We ran r²SCAN on Sc2ZrC2 (R-3m) and found that its ε1 at 633 nm is 5.3 and its imaginary part of the dielectric function at 633 nm is 7.6.
When Ga as a dilute alloying solute in hexagonal Sb₂Te (P3̄m1) is calculated with r²SCAN+rVV10 (remark: it replaces Sb), the enthalpy of solution at saturation is 0.35 eV and the volume change ΔV is -14.0 Å³ per solute atom.
When Sr₂GaGe₆ (C2/m) is calculated with r²SCAN, the ρλ along the worst axis is 124 ×10⁻¹⁶ Ω m².
We ran HSE06 on the (010) surface of AgOF (C2/m) (9.6 Å film) and found that its surface IP is 6.27 eV.
When CaPdAgZn (R3m) is calculated with r²SCAN, the ΔEf is -0.42 eV per atom.
When Ti₂Pt₂NiCuAl₂ (P4̄m2) (uniaxial strain ∥ [001]: -1%) is calculated with PBEsol, the volume is 13.9 Å3/atom.
We ran r²SCAN with HSE06 band edges on Zr on La's site in BaLa2Sc2O7 (P42/mnm) (in the growth that favours it most) and found that its formation energy E_f of the defect with charge +1 for a Fermi level at the top of the valence band is -2.93 eV and its formation energy E_f of the defect with charge -1 for a Fermi level at the top of the valence band is 6.78 eV.
We ran r²SCAN on MgAu₃Zn₃ (R3̄) and found that its elastic tensor component C15 is -0.1 GPa.
We ran r²SCAN+U on TbCrO4 (I41/a) and found that its ΔEf is -2.80 eV per atom.
We ran r²SCAN+rVV10 shifted to the HSE06 gap on CsIClF (R3m) and found that its n∞ is 1.80, its optical permittivity ε_opt is 3.25, its n(589 nm) is 1.85, its birefringence in the long-wavelength limit is 0.408, its Δn(589 nm) is 0.457 and its reciprocal dispersive power is 27.
When NpBr₃F (Ima2) is calculated with r²SCAN+rVV10 shifted to the HSE06 gap, the calculated blueshift of the absorption onset from the bandgap is 0.10 eV, the lowest photon energy with direct absorption coefficient α_dir ≥ 10 μm⁻¹ is 3.26 eV, the α at 589 nm (direct transitions only) is 0.00 per μm and the ideal solar cell efficiency η (thickness L = 0.5 μm, direct absorption) is 11.4 %.
We ran r²SCAN+U and HSE06 on Co₅RhO₈ (R3̄m) and found that its highest infrared-active longitudinal optical mode frequency is 709 cm-1.
When Na₂Zn₃Cl₈ (R3̄m) is calculated with r²SCAN, the volume is 22.6 Å3/atom.
When PdSi on Si(110), with segregated Ge is calculated with r²SCAN with HSE06 band edges (remark: this method failed its lab check), the φBn is 0.64 eV and the φBp is 0.48 eV.
We ran r²SCAN on CoRuRh₆ (P4/mmm) and found that its volume is 13.4 Å3/atom.
When CaAgAu2Zn2 (P-3m1) is calculated with r²SCAN, the plasma energy ħω_p is 6.12 eV, the √⟨v_F²⟩ is 9.17 ×10⁵ m/s, the resistivity–mean free path product (ρλ) is 12.8 ×10⁻¹⁶ Ω m², the ωp,min is 4.64 eV, the max. plasma freq. is 6.74 eV and the product of resistivity and electron mean free path along the most favourable axis is 10.8 ×10⁻¹⁶ Ω m².
When Ti2NiSi2 (C2/m) is calculated with r²SCAN, the ħω_p (intraband, unscreened) is 2.43 eV, the lowest bare plasma energy over all polarisations is 2.21 eV, the lowest plasmon frequency is 19.08 eV, the absorptance averaged over the solar spectrum in the opaque limit is 46 %, the visible transmittance T_vis at a film thickness of 10 nm is 26 % and the spectral width of the indefinite-permittivity range is 0.00 eV.
When 2H delafossite CuAlO₂ is calculated with HSE06, the calculated direct band gap is 3.968 eV.
When Cr2P (P-62m) is calculated with r²SCAN, the imaginary part of the interband dielectric function at 0.5 eV is 29, the imaginary part of the interband dielectric function at 0.75 eV is 37, the imaginary part of the interband dielectric function at 1 eV is 29, the imaginary part of the interband dielectric function at 1.25 eV is 21, the imaginary part of the interband dielectric function at 1.5 eV is 16 and the imaginary part of the interband dielectric function at 2 eV is 15.
When chalcopyrite AgAlSe2 (I-42d) is calculated with first-order quasi-harmonic phonons in HSE06 (with r²SCAN's k-mesh correction), the highest directional linear thermal expansivity at T = 300 K calculated with HSE06 is 14.5 10⁻⁶/K.
We ran r²SCAN on Bi₂ScAlO₆ (P2₁/c) and found that its effective mass of holes at 7° to the ab-plane normal is 0.85 m0, its hole mass along the b-axis is 1.7 m0 and its effective hole mass along a direction 7° from the a axis is 2.1 m0.
When the (113) face of ThMnCoSn₂ (P4/nmm) is calculated with r²SCAN, the specific surface energy is 1.11 J/m^2.
When V₂Pd₉In (P4/mmm) is calculated with r²SCAN with spin–orbit coupling, the magnetocrystalline anisotropy constant is -0.17 MJ/m³ and the anisotropy energy E_ani is -0.098 meV per magnetic atom.
When Y₂ZrAg (P4/mmm) is calculated with r²SCAN (remark: metallic, and in good metals electrons carry most of the heat), the Pugh ratio (K/G) is 2.10, the vl is 4.15 km/s, the shear sound velocity is 2.24 km/s, the mean sound speed is 2.50 km/s, the Debye temperature is 252 K and the minimum lattice thermal conductivity κ_min is 0.55 W m-1 K-1.
When zinc-blende AlSb is calculated with phonons at Γ and the response to a field (r²SCAN), the static permittivity entered in the AMSET transport calculation is 11.5 and the effective polar phonon energy is 41 meV.
When SrLa2Rh4As4 (Pmmm) is calculated with r²SCAN, the reflectivity (450 nm) is 44 %, the reflectivity (550 nm) is 47 %, the reflectivity (633 nm) is 48 % and the reflectivity (650 nm) is 48 %.
When Ba₅(BO₃)₃(CN) (C222₁) is calculated with r²SCAN, the volume is 16.3 Å3/atom.
We ran HSE06 on Cd₄OSe₂S (Pc) and found that its ΔEf is -0.80 eV per atom.
When a vacancy on the Te sublattice in Zn₂TeSe (P4̄m2) (at the chemical potential limit most favorable to the defect) is calculated with r²SCAN+rVV10 with HSE06 band edges, the defect formation energy at mid-gap is 2.03 eV.
When ScNiB₃ (Cmcm) is calculated with r²SCAN, the Sc 3d projected DOS at the Fermi level (states/eV per Sc atom) is 0.23, the Ni 3d projected DOS at the Fermi level (states/eV per Ni atom) is 0.35 and the B 2p projected DOS at the Fermi level (states/eV per B atom) is 0.10.
We ran r²SCAN on U₂PH₂S (P3̄m1) and found that its ρλ along the worst axis is 856 ×10⁻¹⁶ Ω m².
When SrPbMgH₆ (P3m1) is calculated with PET-OMAD-S+D3(BJ) (machine-learned potential), the volume is 11.3 Å3/atom.